DFT results

Cu2Pd2Sc [C2/m, no. 12] was studied in DFT (r2SCAN), where its energy above the convex hull equals 116 meV/atom, its cohesive energy (E_coh) equals 4.47 eV per atom, its D(EF) equals 0.47 per eV per atom, its bare Sommerfeld coefficient equals 5.50 mJ/(mol K²) and its density ρ equals 8.77 g/cm3.
Within r²SCAN+rVV10, inverse perovskite Ba3OPb [Pm-3m, no. 221] is found to have an energy above the convex hull of 0.0 meV/atom, a cohesive energy (E_coh) of 4.17 eV per atom, a D(EF) of 0.02 per eV per atom, a bare Sommerfeld coefficient of 0.25 mJ/(mol K²), a density ρ of 6.50 g/cm3 and a formation energy with SOC of -1.656 eV per atom.
In6La5Y [Immm, no. 71] was studied in DFT (r2SCAN), where its energy above the convex hull equals 22 meV/atom, its cohesive energy (E_coh) equals 3.82 eV per atom, its D(EF) equals 0.44 per eV per atom, its bare Sommerfeld coefficient equals 12.5 mJ/(mol K²) and its density ρ equals 6.76 g/cm3.
MnRu [Pm-3m, no. 221] was studied in DFT (r2SCAN), where its energy above the convex hull equals 0.0 meV/atom, its cohesive energy (E_coh) equals 4.88 eV per atom, its D(EF) equals 0.48 per eV per atom, its bare Sommerfeld coefficient equals 2.28 mJ/(mol K²) and its density ρ equals 9.66 g/cm3.
Within DFT (r2SCAN), Ga8Ni4Sr [I4/mmm, no. 139] is found to have an energy above the convex hull of 114 meV/atom, a cohesive energy (E_coh) of 3.67 eV per atom, a D(EF) of 0.33 per eV per atom, a bare Sommerfeld coefficient of 10.0 mJ/(mol K²) and a density ρ of 7.68 g/cm3.
Al3MnPd4 [R-3m, no. 166] was studied in DFT (r2SCAN), where its energy above the convex hull equals 19 meV/atom, its cohesive energy (E_coh) equals 4.61 eV per atom, its D(EF) equals 0.32 per eV per atom, its bare Sommerfeld coefficient equals 6.08 mJ/(mol K²) and its density ρ equals 8.10 g/cm3.
Within r²SCAN+rVV10, InGaTe [P3m1] is found to have an energy above the convex hull of 109 meV/atom, a cohesive energy (E_coh) of 2.91 eV per atom, a D(EF) of 0.29 per eV per atom, a bare Sommerfeld coefficient of 2.07 mJ/(mol K²), a density ρ of 6.45 g/cm3 and a formation energy with SOC of -0.178 eV per atom.
Al2CrMn [P4mm, no. 99] was studied in DFT (r2SCAN), where its energy above the convex hull equals 156 meV/atom, its cohesive energy (E_coh) equals 3.60 eV per atom, its D(EF) equals 0.53 per eV per atom, its bare Sommerfeld coefficient equals 4.96 mJ/(mol K²) and its density ρ equals 4.84 g/cm3.
Within DFT (r2SCAN), Ni6Si5 [P2_1/m, no. 11] is found to have an energy above the convex hull of 32 meV/atom, a cohesive energy (E_coh) of 5.12 eV per atom, a D(EF) of 0.16 per eV per atom, a bare Sommerfeld coefficient of 4.1 mJ/(mol K²) and a density ρ of 6.22 g/cm3.
Au2BaLaSb2 [P6_3/mmc, no. 194] was studied in r²SCAN+rVV10, where its energy above the convex hull equals 2 meV/atom, its cohesive energy (E_coh) equals 4.36 eV per atom, its D(EF) equals 0.38 per eV per atom, its bare Sommerfeld coefficient equals 5.40 mJ/(mol K²), its density ρ equals 8.82 g/cm3 and its formation energy with SOC equals -1.096 eV per atom.
Pu3S8SnTl3 [R-3m, no. 166] was studied in r²SCAN+rVV10, where its energy above the convex hull equals 47 meV/atom, its cohesive energy (E_coh) equals 4.37 eV per atom, its D(EF) equals 0.45 per eV per atom, its bare Sommerfeld coefficient equals 15.9 mJ/(mol K²), its density ρ equals 6.83 g/cm3 and its formation energy with SOC equals -1.244 eV per atom.
Within DFT (r2SCAN), CHfNi [P-62m, no. 189] is found to have an energy above the convex hull of 362 meV/atom, a cohesive energy (E_coh) of 6.57 eV per atom, a D(EF) of 0.12 per eV per atom, a bare Sommerfeld coefficient of 0.87 mJ/(mol K²), a density ρ of 12.41 g/cm3 and a formation energy with SOC of -0.362 eV per atom.
PtScY [P-62m, no. 189] was studied in DFT (r2SCAN), where its energy above the convex hull equals 29 meV/atom, its cohesive energy (E_coh) equals 5.64 eV per atom, its D(EF) equals 1.03 per eV per atom, its bare Sommerfeld coefficient equals 7.26 mJ/(mol K²), its density ρ equals 8.06 g/cm3 and its formation energy with SOC equals -1.032 eV per atom.
Within DFT (r2SCAN), K6RuF12 [R-3] is found to have an energy above the convex hull of 68 meV/atom, a cohesive energy (E_coh) of 3.65 eV per atom, a D(EF) of 0.65 per eV per atom, a bare Sommerfeld coefficient of 28.9 mJ/(mol K²) and a density ρ of 2.39 g/cm3.
Sc4RhPd2Ag [R-3m] was studied in DFT (r2SCAN), where its energy above the convex hull equals 8 meV/atom, its cohesive energy (E_coh) equals 4.86 eV per atom, its D(EF) equals 0.54 per eV per atom, its bare Sommerfeld coefficient equals 10.16 mJ/(mol K²) and its density ρ equals 6.94 g/cm3.
Ca2In6Pd [P-3m1, no. 164] was studied in DFT (r2SCAN), where its energy above the convex hull equals 86 meV/atom, its cohesive energy (E_coh) equals 2.99 eV per atom, its D(EF) equals 0.44 per eV per atom, its bare Sommerfeld coefficient equals 9.27 mJ/(mol K²) and its density ρ equals 6.50 g/cm3.